Calculated properties

Crystal	Space group	Case	Method	Result
Na6AgBr8	Fm-3m	-	r2SCAN+rVV10	formation energy per atom -1.48 eV atom⁻¹
NiPt3Ag2	P-3m1	-	r²SCAN	Ni local moment 1.14 μB
ZrCuGa(11-20)	P-6m2	slab thickness = 4.1 Å	HSE	work function 4.11 eV
YB	P6/mmm	-	r2SCAN+rVV10	volume per atom 17.2 Å^3/atom
RuPd12Pt3	P4/mmm	-	r²SCAN	4d-projected local density of states at the Fermi level per eV per ruthenium atom 1.02; 4d-projected local density of states at the Fermi level per eV per palladium atom 1.19; 5d-projected local density of states at the Fermi level per eV per platinum atom 1.51
Lu2Ni12P7	P-6	-	r²SCAN	real part of the dielectric function at 633 nm -0.13; imaginary part of the relative permittivity at 633 nm 14
wurtzite MgTe	P63mc	(21-30) surface, ending in MgTe over MgTe, from the bulk band edges	HSE	surface electron affinity χ 2.99 eV
LaAu9Zn3	C2/m	-	r²SCAN	number of 3d electrons per zinc atom in filled states 10; normalized first moment of the occupied Zn 3d projected density of states about EF -7.80 eV
TiV2Mn3	P4/mmm	-	GGA-PBEsol	net magnetic moment μ 0.08 μB/atom
UPd2Al3	P6/mmm	-	r²SCAN	formation energy per atom -0.72 eV atom⁻¹
Nb5Ta2	R-3m	-	GGA-PBEsol	lowest q = 0 optical phonon frequency ν_opt (minus sign if imaginary) 86.46 cm^-1; e-ph resistivity at 300 K (I ∥ ab) 19.00 micro-ohm cm; phonon contribution to the c-axis resistivity at 300 K 19.88 micro-ohm cm; λep 1.173; conduction-electron mean free path at 300 K 2.732 nm
Cd6SSeTe4	P3m1	-	PBE0	theoretical min. direct gap 1.677 eV